First-principles data

compound; space group; method; result
Ca₂PdAu₆; P3̄m1, #164; r2SCAN; "Pd quadrupolar coupling constant CQ (absolute value) 122 MHz; highest nuclear quadrupole resonance frequency of palladium 36.5 MHz"
Ba2ZnGa4Al3; P-4m2; r2SCAN; "Zn quadrupolar coupling constant CQ (absolute value) 8.25 MHz; highest nuclear quadrupole resonance frequency of zinc 2.47 MHz"
CrGeNbO₆; P4₂nm, #102; r2SCAN+U; "Ge quadrupolar coupling constant CQ (absolute value) 13.6 MHz; highest nuclear quadrupole resonance frequency of germanium 2.17 MHz; Vzz at the Nb nucleus -4.69 ×10²¹ V/m²; electric field gradient asymmetry η at the niobium nucleus 0.59; Nb quadrupolar coupling constant CQ (absolute value) 36.3 MHz; highest nuclear quadrupole resonance frequency of niobium 5.87 MHz"
Sr₂CuAu₂; Immm, #71; r2SCAN; "Cu quadrupolar coupling constant CQ (absolute value) 25.3 MHz; highest nuclear quadrupole resonance frequency of copper 12.7 MHz"
SrVO₃; P1̄, #2; r2SCAN+U; "V quadrupolar coupling constant CQ (absolute value) 6.29 MHz; highest nuclear quadrupole resonance frequency of vanadium 1.33 MHz"
SrScNpO₆; P3̄1c, #163; r2SCAN; "O quadrupolar coupling constant CQ (absolute value) 1.78 MHz; highest nuclear quadrupole resonance frequency of oxygen 0.533 MHz"
V₂MnFeIr₂Al₂; P4̄m2, #115; r2SCAN; "Al quadrupolar coupling constant CQ (absolute value) 0.667 MHz; highest nuclear quadrupole resonance frequency of aluminum 0.183 MHz"
TaMoS4; Cm; r2SCAN+rVV10; "Mo quadrupolar coupling constant CQ (absolute value) 3.47 MHz; highest nuclear quadrupole resonance frequency of molybdenum 1.04 MHz"
BaVP; P4/nmm, #129; r2SCAN+rVV10; "V quadrupolar coupling constant CQ (absolute value) 0.583 MHz; highest nuclear quadrupole resonance frequency of vanadium 0.125 MHz; Vzz at the P nucleus 0.01 ×10²¹ V/m²"
Ca2(SO3)2·H2O; Pbcn; r2SCAN; "H quadrupolar coupling constant CQ (absolute value) 0.242 MHz; highest nuclear quadrupole resonance frequency of hydrogen 0.188 MHz; Vzz at the S nucleus -19.7 ×10²¹ V/m²; electric field gradient asymmetry η at the sulfur nucleus 0.03; S quadrupolar coupling constant CQ (absolute value) 33.0 MHz; highest nuclear quadrupole resonance frequency of sulfur 16.5 MHz"
Ba₂BN₂Cl; I4₁32, #214; r2SCAN; "N quadrupolar coupling constant CQ (absolute value) 0.675 MHz; highest nuclear quadrupole resonance frequency of nitrogen 0.658 MHz; Vzz at the Cl nucleus -3.16 ×10²¹ V/m²; electric field gradient asymmetry η at the chlorine nucleus 0.63; Cl quadrupolar coupling constant CQ (absolute value) 6.25 MHz; highest nuclear quadrupole resonance frequency of chlorine 3.33 MHz"
Cs2CaCuBr5; Cmc21; r2SCAN+rVV10; "Cu quadrupolar coupling constant CQ (absolute value) 16.6 MHz; highest nuclear quadrupole resonance frequency of copper 8.83 MHz"
NiCu₂Al₃; P4/mmm, #123; r2SCAN; "Cu quadrupolar coupling constant CQ (absolute value) 3.03 MHz; highest nuclear quadrupole resonance frequency of copper 1.52 MHz"
Sc(SO4)Cl; P4/nmm; r2SCAN; "S quadrupolar coupling constant CQ (absolute value) 2.12 MHz; highest nuclear quadrupole resonance frequency of sulfur 1.06 MHz; Vzz at the Cl nucleus 10.6 ×10²¹ V/m²; electric field gradient asymmetry η at the chlorine nucleus 0.00; Cl quadrupolar coupling constant CQ (absolute value) 21.0 MHz; highest nuclear quadrupole resonance frequency of chlorine 10.5 MHz"
ZnNiOS; P6₃mc, #186; r2SCAN; "Ni quadrupolar coupling constant CQ (absolute value) 1.21 MHz; highest nuclear quadrupole resonance frequency of nickel 0.661 MHz; Vzz at the O nucleus -0.63 ×10²¹ V/m²; electric field gradient asymmetry η at the oxygen nucleus 0.77; O quadrupolar coupling constant CQ (absolute value) 0.390 MHz; highest nuclear quadrupole resonance frequency of oxygen 0.107 MHz"
CaLaNpO₆; P3̄1c, #163; r2SCAN; "La quadrupolar coupling constant CQ (absolute value) 25.8 MHz; highest nuclear quadrupole resonance frequency of lanthanum 5.52 MHz; Vzz at the Np nucleus 21.1 ×10²¹ V/m²; electric field gradient asymmetry η at the neptunium nucleus 0.00; Vzz at the O nucleus 3.25 ×10²¹ V/m²; electric field gradient asymmetry η at the oxygen nucleus 0.07"